First-principles data

Calculations on PH4Cl (P4/nmm) with r2SCAN+rVV10 yield a basal-plane hole effective mass of 2.1 m₀ and a hole effective mass along [001] of 2.1 m₀. With r2SCAN+U, we obtain for CaMnP2O7 (P-1) a mh at 42° to [001] of 27 m₀ and a mh* (33° from b*) of 45 m₀. With r²SCAN, we obtain for orthorhombic Ca2Ta2O7 (Cmcm, orthorhombic) a hole effective mass along [001] of 1.2 m₀ and a b-axis hole effective mass of 15 m₀. With r²SCAN, we obtain for rhombohedral Rb2HgV2O7 (R-3m, rhombohedral) a basal-plane hole effective mass of 3.7 m₀ and a hole effective mass along [001] of 4.9 m₀. Calculations on alpha-SrCN2 with r²SCAN yield a hole effective mass along [001] of 0.89 m₀, a b-axis hole effective mass of 1.3 m₀ and a hole mass along the a-axis of 38 m₀. Calculations on Pb2IF3 (Cmcm) with r²SCAN yield a hole mass along the a-axis of 0.51 m₀, a hole effective mass along [001] of 3.7 m₀ and a b-axis hole effective mass of 42 m₀. Calculations on orthorhombic Sr2GeO4 (Pna21, orthorhombic) with r²SCAN yield a b-axis hole effective mass of 2.9 m₀. Calculations on trigonal CsNbMoO6 (P3, trigonal) with r²SCAN yield a basal-plane hole effective mass of 4.0 m₀ and a hole effective mass along [001] of 4.1 m₀. With r2SCAN+rVV10, we obtain for rhombohedral K2PbGeCl6 (R3, rhombohedral) a basal-plane hole effective mass of 0.60 m₀ and a hole effective mass along [001] of 0.82 m₀. With r²SCAN, we obtain for triclinic Bi14WO24 (P1, triclinic) a mh* (4° from b) of 4.6 m₀, a hole effective mass mh* at 8° from [100] of 6.4 m₀ and a valence-band hole effective mass at an angle of 8° to the reciprocal axis c* of 7.7 m₀. With r2SCAN+rVV10, we obtain for orthorhombic FrFeTe2 (Immm, orthorhombic) a b-axis hole effective mass of 0.55 m₀, a hole mass along the a-axis of 0.64 m₀ and a hole effective mass along [001] of 2.9 m₀. Calculations on FeGeS (P21/c) with r²SCAN yield a b-axis hole effective mass of 2.1 m₀, a valence-band hole effective mass at an angle of 10° to the reciprocal axis c* of 2.6 m₀ and a hole effective mass mh* at 10° from [100] of 6.2 m₀.